DFT results

With r2SCAN+U, we obtain for monoclinic Sc2V2O7 in C2/m a V quadrupolar coupling constant C_Q (absolute value) of 6.68 MHz and a highest nuclear quadrupole resonance frequency of vanadium of 1.43 MHz. With r²SCAN, we obtain for CsBaInF6 in Imma a Ba quadrupolar coupling constant C_Q (absolute value) of 69.3 MHz, a highest nuclear quadrupole resonance frequency of barium of 37.6 MHz, a zz component of the In electric-field-gradient tensor in its principal axis system of 13.9 ×10²¹ V/m², an In-site field-gradient asymmetry parameter of 0.08, an In quadrupolar coupling constant C_Q (absolute value) of 260 MHz and a highest nuclear quadrupole resonance frequency of indium of 43.3 MHz. With r²SCAN, we obtain for ZnIrSbO6 in P42nm a Sb quadrupolar coupling constant C_Q (absolute value) of 105 MHz and a highest nuclear quadrupole resonance frequency of antimony of 30.6 MHz. With r²SCAN, we obtain for hexagonal LaInO3 in P6_3/mmc an In quadrupolar coupling constant C_Q (absolute value) of 313 MHz and a highest nuclear quadrupole resonance frequency of indium of 52.1 MHz. Calculations on tetragonal Sr2Pt4Sn3As in P-4m2 with r²SCAN yield an As quadrupolar coupling constant C_Q (absolute value) of 64.9 MHz and a highest nuclear quadrupole resonance frequency of arsenic of 32.5 MHz. With r²SCAN, we obtain for hexagonal Ni6Ge2B in P-62m a B quadrupolar coupling constant C_Q (absolute value) of 0.282 MHz and a highest nuclear quadrupole resonance frequency of boron of 0.141 MHz. With r²SCAN, we obtain for tetragonal Ba2Pt4Zn3Ge in P-4m2 a Ge quadrupolar coupling constant C_Q (absolute value) of 14.9 MHz and a highest nuclear quadrupole resonance frequency of germanium of 2.48 MHz. Calculations on Ba4MnAs4 in P42/nmc with r2SCAN+rVV10 yield a Mn quadrupolar coupling constant C_Q (absolute value) of 11.4 MHz, a highest nuclear quadrupole resonance frequency of manganese of 3.41 MHz, a zz component of the As electric-field-gradient tensor in its principal axis system of 4.73 ×10²¹ V/m², an As-site field-gradient asymmetry parameter of 0.34, an As quadrupolar coupling constant C_Q (absolute value) of 35.6 MHz and a highest nuclear quadrupole resonance frequency of arsenic of 18.1 MHz. With r2SCAN+U, we obtain for monoclinic Ca2CuTeO6 in P2_1/c a Cu quadrupolar coupling constant C_Q (absolute value) of 121 MHz, a highest nuclear quadrupole resonance frequency of copper of 60.5 MHz, a zz component of the Te electric-field-gradient tensor in its principal axis system of 7.82 ×10²¹ V/m² and a Te-site field-gradient asymmetry parameter of 0.16. With r2SCAN+rVV10, we obtain for RbTaOBr4 in C2 a Ta quadrupolar coupling constant C_Q (absolute value) of 4231 MHz, a highest nuclear quadrupole resonance frequency of tantalum of 906 MHz, a zz component of the O electric-field-gradient tensor in its principal axis system of -0.95 ×10²¹ V/m², an O-site field-gradient asymmetry parameter of 0.66, an O quadrupolar coupling constant C_Q (absolute value) of 0.587 MHz and a highest nuclear quadrupole resonance frequency of oxygen of 0.164 MHz. Calculations on tetragonal Li4MgPt2Zn in P-4m2 with r²SCAN yield a Zn quadrupolar coupling constant C_Q (absolute value) of 0.390 MHz and a highest nuclear quadrupole resonance frequency of zinc of 0.117 MHz. Calculations on orthorhombic Ba2PdCuAl4 in Amm2 with r²SCAN yield a Cu quadrupolar coupling constant C_Q (absolute value) of 11.1 MHz and a highest nuclear quadrupole resonance frequency of copper of 6.20 MHz. With r²SCAN, we obtain for orthorhombic HfCuZn2 in Cmcm a Cu quadrupolar coupling constant C_Q (absolute value) of 18.1 MHz and a highest nuclear quadrupole resonance frequency of copper of 9.30 MHz. Calculations on hexagonal V2GeN in P6_3/mmc with r²SCAN yield a Ge quadrupolar coupling constant C_Q (absolute value) of 91.7 MHz, a highest nuclear quadrupole resonance frequency of germanium of 15.3 MHz, a zz component of the N electric-field-gradient tensor in its principal axis system of 0.07 ×10²¹ V/m², a N-site field-gradient asymmetry parameter of 0.00, a N quadrupolar coupling constant C_Q (absolute value) of 0.033 MHz and a highest nuclear quadrupole resonance frequency of nitrogen of 0.025 MHz. With r²SCAN, we obtain for monoclinic Sc2Mo2Ge2C in C2/m a Mo quadrupolar coupling constant C_Q (absolute value) of 6.62 MHz, a highest nuclear quadrupole resonance frequency of molybdenum of 1.98 MHz, a zz component of the Ge electric-field-gradient tensor in its principal axis system of 9.24 ×10²¹ V/m², a Ge-site field-gradient asymmetry parameter of 0.37, a Ge quadrupolar coupling constant C_Q (absolute value) of 43.8 MHz and a highest nuclear quadrupole resonance frequency of germanium of 7.22 MHz. Calculations on rhombohedral K2NiP2O6 in R-3m with r2SCAN+U yield an O quadrupolar coupling constant C_Q (absolute value) of 5.65 MHz and a highest nuclear quadrupole resonance frequency of oxygen of 1.67 MHz. Calculations on SrMg2Bi2 in I4/mmm with r2SCAN+rVV10 yield a Mg quadrupolar coupling constant C_Q (absolute value) of 1.62 MHz, a highest nuclear quadrupole resonance frequency of magnesium of 0.487 MHz, a zz component of the Bi electric-field-gradient tensor in its principal axis system of 17.5 ×10²¹ V/m², a Bi-site field-gradient asymmetry parameter of 0.00, a Bi quadrupolar coupling constant C_Q (absolute value) of 178 MHz and a highest nuclear quadrupole resonance frequency of bismuth of 29.7 MHz. Calculations on monoclinic Sr2LaRhO6 in P2_1/c with r²SCAN yield a La quadrupolar coupling constant C_Q (absolute value) of 15.0 MHz, a highest nuclear quadrupole resonance frequency of lanthanum of 3.13 MHz, a zz component of the Rh electric-field-gradient tensor in its principal axis system of 7.90 ×10²¹ V/m² and a Rh-site field-gradient asymmetry parameter of 0.62. Calculations on orthorhombic LuAsSe in Pnma with r²SCAN yield an As quadrupolar coupling constant C_Q (absolute value) of 237 MHz, a highest nuclear quadrupole resonance frequency of arsenic of 119 MHz, a zz component of the Se electric-field-gradient tensor in its principal axis system of -3.90 ×10²¹ V/m² and a Se-site field-gradient asymmetry parameter of 0.25. With r²SCAN, we obtain for NaBe2GaCl6 in C2/c a Be quadrupolar coupling constant C_Q (absolute value) of 0.349 MHz, a highest nuclear quadrupole resonance frequency of beryllium of 0.185 MHz, a zz component of the Ga electric-field-gradient tensor in its principal axis system of -2.76 ×10²¹ V/m², a Ga-site field-gradient asymmetry parameter of 0.59, a Ga quadrupolar coupling constant C_Q (absolute value) of 11.4 MHz and a highest nuclear quadrupole resonance frequency of gallium of 6.04 MHz. Calculations on orthorhombic CsAu2SbSe4 in I222 with r2SCAN+rVV10 yield a Sb quadrupolar coupling constant C_Q (absolute value) of 30.1 MHz, a highest nuclear quadrupole resonance frequency of antimony of 8.86 MHz, a zz component of the Se electric-field-gradient tensor in its principal axis system of 39.6 ×10²¹ V/m² and a Se-site field-gradient asymmetry parameter of 0.95. With r²SCAN, we obtain for FrAgGeO3 in C2/m a Ge quadrupolar coupling constant C_Q (absolute value) of 57.2 MHz and a highest nuclear quadrupole resonance frequency of germanium of 9.27 MHz. Calculations on triclinic BaSrBiSbO6 in P-1 with r²SCAN yield a Sr quadrupolar coupling constant C_Q (absolute value) of 45.3 MHz and a highest nuclear quadrupole resonance frequency of strontium of 7.51 MHz. With r2SCAN+rVV10, we obtain for RbNaPb2I6 in R3 a Na quadrupolar coupling constant C_Q (absolute value) of 0.198 MHz and a highest nuclear quadrupole resonance frequency of sodium of 0.099 MHz. Calculations on hexagonal CaLaNi8B2 in P6/mmm with r²SCAN yield a La quadrupolar coupling constant C_Q (absolute value) of 41.4 MHz, a highest nuclear quadrupole resonance frequency of lanthanum of 8.87 MHz, a zz component of the B electric-field-gradient tensor in its principal axis system of -0.49 ×10²¹ V/m², a B-site field-gradient asymmetry parameter of 0.00, a B quadrupolar coupling constant C_Q (absolute value) of 0.476 MHz and a highest nuclear quadrupole resonance frequency of boron of 0.238 MHz. With r²SCAN, we obtain for tetragonal Y5Ru2Ga in I4/mcm a Ga quadrupolar coupling constant C_Q (absolute value) of 0.384 MHz and a highest nuclear quadrupole resonance frequency of gallium of 0.192 MHz. With r²SCAN, we obtain for ZrPtZn2 in Cmcm a Zn quadrupolar coupling constant C_Q (absolute value) of 8.31 MHz and a highest nuclear quadrupole resonance frequency of zinc of 2.30 MHz. With r²SCAN, we obtain for rhombohedral RbBiBe2F8 in R32 a Bi quadrupolar coupling constant C_Q (absolute value) of 115 MHz, a highest nuclear quadrupole resonance frequency of bismuth of 19.2 MHz, a zz component of the Be electric-field-gradient tensor in its principal axis system of -0.47 ×10²¹ V/m², a Be-site field-gradient asymmetry parameter of 0.00, a Be quadrupolar coupling constant C_Q (absolute value) of 0.597 MHz and a highest nuclear quadrupole resonance frequency of beryllium of 0.299 MHz. With r²SCAN, we obtain for hexagonal Mg3CoPd2In3 in P-62m a Co quadrupolar coupling constant C_Q (absolute value) of 75.2 MHz, a highest nuclear quadrupole resonance frequency of cobalt of 16.1 MHz, a zz component of the Pd electric-field-gradient tensor in its principal axis system of -0.40 ×10²¹ V/m², a Pd-site field-gradient asymmetry parameter of 0.73, a Pd quadrupolar coupling constant C_Q (absolute value) of 6.39 MHz and a highest nuclear quadrupole resonance frequency of palladium of 1.77 MHz. With r²SCAN, we obtain for hexagonal LaAu2Zn3 in P6/mmm a Zn quadrupolar coupling constant C_Q (absolute value) of 10.7 MHz and a highest nuclear quadrupole resonance frequency of zinc of 3.00 MHz. With r2SCAN+rVV10, we obtain for monoclinic BaSbBr in P2_1/m a Sb quadrupolar coupling constant C_Q (absolute value) of 646 MHz, a highest nuclear quadrupole resonance frequency of antimony of 193 MHz, a zz component of the Br electric-field-gradient tensor in its principal axis system of -4.27 ×10²¹ V/m², a Br-site field-gradient asymmetry parameter of 0.32, a Br quadrupolar coupling constant C_Q (absolute value) of 31.9 MHz and a highest nuclear quadrupole resonance frequency of bromine of 16.2 MHz. Calculations on orthorhombic BaLaNi2 in Amm2 with r²SCAN yield a La quadrupolar coupling constant C_Q (absolute value) of 56.3 MHz and a highest nuclear quadrupole resonance frequency of lanthanum of 11.8 MHz.